## Zn3(BO3)2 in C2/c
r2SCAN results
average QTAIM atomic volume of Zn: 10.5 Å3
average QTAIM atomic volume of B: 1.5 Å3
average QTAIM atomic volume of O: 14.6 Å3

## ZnCoP2O7 in P21/c
r2SCAN+U results
average QTAIM atomic volume of Zn: 9.8 Å3
average QTAIM atomic volume of Co: 9.7 Å3
average QTAIM atomic volume of P: 2.7 Å3
average QTAIM atomic volume of O: 13.7 Å3